{"formula": "CuPt-ordered In2AsP", "sg": "R3m", "xc": "r²SCAN+rVV10 shifted to the HSE06 gap", "refractive index at long wavelengths": 3.21, "electronic permittivity": 10.3, "refractive index at 589 nm": 3.61, "birefringence at long wavelengths": 0.012, "birefringence at 589 nm": 0.015, "onset of direct absorption at 1 per μm [eV]": 0.92}
{"formula": "InVO4", "sg": "C2/m", "xc": "r²SCAN shifted to the HSE06 gap", "refractive index at long wavelengths": 2.20, "electronic permittivity": 4.84, "refractive index at 589 nm": 2.31, "birefringence at long wavelengths": 0.239, "birefringence at 589 nm": 0.333, "Abbe number": 13}
{"formula": "Br₆H₂Mn", "sg": "C2/c", "xc": "r²SCAN+U+rVV10 shifted to the HSE06 gap", "refractive index at long wavelengths": 2.55, "electronic permittivity": 6.53, "refractive index at 589 nm": 1.93, "birefringence at long wavelengths": 0.429, "birefringence at 589 nm": 0.390, "onset of direct absorption at 1 per μm [eV]": 0.90}
{"formula": "Cs₂F₁₂LiRh₃", "sg": "R3̄m", "xc": "r²SCAN shifted to the HSE06 gap", "refractive index at long wavelengths": 1.71, "electronic permittivity": 2.91, "refractive index at 589 nm": 1.75, "birefringence at long wavelengths": 0.049, "birefringence at 589 nm": 0.082, "Abbe number": 19}